Simulation summary

r2SCAN meta-GGA gives tetragonal Fe4CoPt3 (No. 139) (remark: metallic, and in good metals electrons carry most of the heat) a B/G ratio of 3.17, a longitudinal speed of sound of 4.64 km s⁻¹, a transverse sound velocity of 2.19 km s⁻¹, a Debye-averaged speed of sound of 2.46 km s⁻¹, a T_Debye of 309 K and a κ_ph,min of 0.89 W m⁻¹ K⁻¹.
r2SCAN meta-GGA gives orthorhombic Sc3Hf (No. 44) (remark: metallic, and in good metals electrons carry most of the heat) a B/G ratio of 1.61, a longitudinal speed of sound of 4.78 km s⁻¹, a transverse sound velocity of 2.79 km s⁻¹, a Debye-averaged speed of sound of 3.09 km s⁻¹, a T_Debye of 319 K and a κ_ph,min of 0.69 W m⁻¹ K⁻¹.